{"compound": "BiSbSeTe2", "space_group": "P2/m", "method": "HSE06+D3(BJ)", "atomic volume [Å³ per atom]": 29.6}
{"compound": "Sn6SiO8 (110)", "space_group": "F-43m", "method": "the study of adsorption in HSE06 (starting from r2SCAN's structures)", "CO adsorption energy (HSE06) [eV]": -0.03}
{"compound": "MgZnIn", "space_group": "P6_3/mmc", "method": "r2SCAN meta-GGA", "In NQCC (absolute value) [MHz]": 263, "highest In NQR frequency [MHz]": 43.8}
{"compound": "MgNiGeO4", "space_group": "Imma", "method": "r2SCAN+U and HSE06", "static dielectric constant ε0": 8.3}
{"compound": "amorphous 37.9Al2O3-62.1SiO2 (mol%)", "method": "HSE06 hybrid DFT", "remark": "a learned potential made the glass", "theoretical band gap including tail states [eV]": 5.444}
{"compound": "Sr3CuSn3", "space_group": "P-1", "system": "Ca substituting for Sr (14-fold site), 1 in 12", "method": "r2SCAN meta-GGA", "D(E) averaged from about 0.4 eV below to about 0.4 eV above EF [states/eV per atom]": 0.310}
{"compound": "chernovite-(Y) (yttrium orthoarsenate)", "system": "N(O)", "method": "r2SCAN with HSE06 band edges", "no. of unpaired electrons for defect charge +1": 2, "no. of unpaired electrons for defect charge 0": 1, "no. of unpaired electrons for defect charge -1": 0.00}
{"compound": "PtSSe", "space_group": "Cm", "system": "nanosheet, 2 layers", "method": "r2SCAN+D3(BJ)", "cleaving energy [J/m^2]": 0.45}